Calculated properties

HISS gives Ba2CaPbTi4O12 (Fmm2, #42) a conventional cell volume (Z = 4) of 980.9 Å³.
EAM (force field) gives hcp nickel (P63/mmc, #194) a conventional cell volume (2 atoms) of 21.98 Å³ and a volume per atom of 10.99 Å³.
SevenNet-0 (machine-learned potential) predicts that AgCdPS4 (I-4) has a conventional cell volume of 350.9 Å³, a number of formula units Z of 2 and a volume per atom of 25.06 Å³.
r²SCAN predicts that Co2CrAl (Fm-3m) has a conventional cell volume of 181.8 Å³, a number of atoms in the cell of 16 and a volume per atom of 11.36 Å³.
r²SCAN gives Tb2Cu3Ga5 (P-4m2) a conventional cell volume of 172.4 Å³ and a number of formula units Z of 1.
GFN1-xTB (tight binding) predicts that SiGe2C2 (Cm, #8) has a conventional cell volume of 294.6 Å³ and a number of atoms in the cell of 20.
PBE gives Sn2InTaO6 (P4/mmm, #123) a conventional cell volume of 140.0 Å³ and a number of atoms in the cell of 10.
MACE-MPA-0 (machine-learned potential) gives Cd2HfZrO6 (P4/mmm, #123) a conventional cell volume of 140.1 Å³ and a number of atoms in the cell of 10.